First-principles data

| Compound | Space group | Case | Theory | Remark | Result | lab value |
|---|---|---|---|---|---|---|
| Rb3Pr3P4S16 | P-1 | - | r2SCAN+rVV10 | 4f levels left out | calculated bandgap energy 2.58 eV | - |
| LaSiP3 | P21/c | at 600 K | r2SCAN meta-GGA | - | median MFP of heat-carrying phonons 25 nm; median group speed of heat-conducting phonon modes 2.6 km s⁻¹; median relaxation time τ of the heat carriers 9.2 ps | - |
| VFeNiGa | I-4m2 | - | r2SCAN meta-GGA | - | unscreened intraband plasma energy 3.21 eV; minimum Drude plasma frequency over polarization directions 3.13 eV; lowest plasmon frequency 16.50 eV; opaque-surface solar absorptance α_sol 43 %; luminous transmittance of a 10 nm thick film 15 %; mean imaginary part of the interband dielectric function from 800 to 2500 nm 31 | - |
| inverse spinel cupric ferrite | Imma | - | r2SCAN+U and HSE06 | - | static dielectric constant 14.6 | CuFe2O4 (I41/amd): static permittivity = 8.65 (298 K, real part, at 6.6 cm wavelength, slowly cooled) |
| NbRu3B | Pm-3m | - | SevenNet-l3i5 (machine-learned potential) | - | lowest optical phonon frequency at Γ (imaginary shown as negative) -64.32 1/cm | - |
| Mg2Si2As3P | C2 | oxygen on the phosphorus site (O_P) | r2SCAN with HSE06 band edges | - | (+/0) charge transition level above the VBM 0.94 eV; (+/0) charge transition level below the CBM 0.89 eV; (0/−) charge transition level above the VBM 1.21 eV; (0/−) charge transition level below the CBM 0.62 eV | - |
| Pb2TmSbO6 | R-3 | electrons in the conduction band | r2SCAN + SOC | - | thermopower S with 1e+18 carriers/cm³ at 300 K -498 uV/K; thermopower S with 1e+19 carriers/cm³ at 300 K -303 uV/K; thermopower S with 1e+20 carriers/cm³ at 300 K -128 uV/K; thermopower S with 1e+21 carriers/cm³ at 300 K -34 uV/K | - |
| ZnSc6S4 | Cmcm | - | r2SCAN meta-GGA | - | Zn 3d partial density of states at the Fermi level per eV per Zn atom 0.020; Sc 3d partial density of states at the Fermi level per eV per Sc atom 0.93; S 3p partial density of states at the Fermi level per eV per S atom 0.053 | - |
| Cmcm YSi(010) on P-6m2 GaSe(0001) | - | - | r2SCAN+rVV10 | this method failed a lab check: work of separation | interfacial work of separation 0.78 J m-2 | - |
| Pd7Cd | Fm-3m | - | r2SCAN meta-GGA | without LO-TO splitting | maximum zone-center phonon frequency (no LO-TO splitting) 218 1/cm | - |
| Ba2La4Ti5O18 | R3m | - | r2SCAN shifted to the HSE06 gap | - | refractive index in the long-wavelength limit 2.27; clamped-ion dielectric permittivity ε(∞) 5.15; index of refraction at 589 nm 2.34; optical birefringence (λ → ∞) 0.052; birefringence (λ = 589 nm) 0.058; V_d 23 | - |
| beta-beryllium dichloride | - | - | HSE06 hybrid DFT | - | calculated bandgap energy 7.82 eV | - |
| Zn2Si2SbAs3 | C2 | iron on the zinc site (Fe_Zn) | r2SCAN with HSE06 band edges | - | (+/0) charge transition level above the VBM 0.08 eV; (+/0) charge transition level below the CBM 1.30 eV; (0/−) charge transition level above the VBM 0.94 eV; (0/−) charge transition level below the CBM 0.44 eV | - |
| SrZn2As2 | P-3m1 | zinc-on-arsenic antisite defect (Zn_As), under the most favorable growth conditions for the defect | r2SCAN with HSE06 band edges | - | E_form at the VBM (q = -3) 5.19 eV | - |
| YHf2N3 | P-3m1 | - | r2SCAN meta-GGA | - | 450 nm reflectance 49 %; 550 nm reflectance 87 %; 633 nm reflectance 92 %; 650 nm reflectance 92 % | - |
| Ti2Mo6Al | C2/m | - | r2SCAN meta-GGA | - | DOS at the Fermi level 0.68 per eV per atom | - |